Computed values

r2SCAN run on monoclinic Y8RhPd2 (C2/m) finished: mean atoms-in-molecules (AIM) basin volume for Y = 21.0 Å3, mean atoms-in-molecules (AIM) basin volume for Rh = 43.2 Å3, mean atoms-in-molecules (AIM) basin volume for Pd = 38.7 Å3
AMSET in r²SCAN with spin-orbit coupling run on monoclinic InGa3O6 (Cm), temperature: 300, carriers: electrons, doping: 19 finished: n-type carrier mobility at 300 K computed with AMSET = 186 cm²/(V s), AMSET-predicted Seebeck coefficient α at 300 K for 10¹⁹ cm⁻³ electron doping = -115 μV/K, AMSET power factor at 300 K and optimal electron doping = 3.3 μW/(cm K²)
LDA (VWN) run on Lu2PtO2 (I4/mmm) (remark: doubtful) finished: density of states within about 0.2 eV of the Fermi energy = 0.029 states/eV per atom
r²SCAN+rVV10 run on monoclinic CuSO3 (C2/m) finished: elastic constant C44 = 15.9 GPa, elastic constant C55 = 13.6 GPa, elastic constant C66 = 29.1 GPa, elastic constant C15 = 0.0 GPa, elastic constant C25 = -5.0 GPa, elastic constant C35 = 3.5 GPa
r2SCAN run on tetragonal Mg3Zr (P4/mmm) finished: cell volume per atom = 22.2 Å³/atom
r2SCAN run on hexagonal BaPd2Al9 (P6/mmm) finished: unscreened intraband plasma energy = 3.95 eV, minimum Drude plasma frequency over polarization directions = 3.75 eV, lowest plasmon energy ħω_pl = 13.50 eV, −ε1/ε2 at 633 nm = 0.08, solar-weighted absorptance of an optically thick sample = 37 %, luminous transmittance of a 10 nm thick film = 12 %
r²SCAN+rVV10 run on orthorhombic Sr2Au2Bi (Immm) finished: nearest-neighbour Au–Au distance = 2.74 Å, Au–Bi nearest-neighbor distance = 3.11 Å, Sr–Au nearest-neighbor distance = 3.23 Å
r2SCAN run on defect chalcopyrite ZnGa2Se4 (I-4) finished: high-frequency dielectric constant = 6.73, ionic dielectric constant = 3.05, refractive index n = 2.60, birefringence magnitude = 0.031, R (below Eg) = 0.197, electronic polarizability = 26.6 Å³ per formula unit
r²SCAN with HSE06 band edges run on orthorhombic Ga2S3 (Imm2), interstitial S, defect formation energy minimized over growth conditions (remark: further charges may be stable) finished: E_form at the VBM (q = 0) = 1.61 eV, E_form at the VBM (q = -1) = 4.26 eV, E_form at the VBM (q = -2) = 6.04 eV
r²SCAN+rVV10 run on In3AsSe2 (I4/mmm) finished: mass per unit volume = 6.71 g/cm^3, energy relative to the most stable decomposition products = 77 meV per atom, atomisation energy per atom = 3.21 eV per atom, density of states at the Fermi energy = 0.28 per eV per atom
rev-vdW-DF2 run on trigonal PtSeS (P3m1) finished: density of states within about 0.4 eV of the Fermi energy = 0.199 states/eV per atom, alloy formation enthalpy from the P-3m1 parent compounds PtS2 and PtSe2 = 12.58 meV per atom
r2SCAN run on Mg2Tl (P-62m) finished: absorption cross section per particle volume (C_abs/V) for a small sphere immersed in water, 400 to 700 nm = 7.4 μm²/μm³, absorption cross section per particle volume (C_abs/V) for a small sphere immersed in water, 700 to 1350 nm = 2.4 μm²/μm³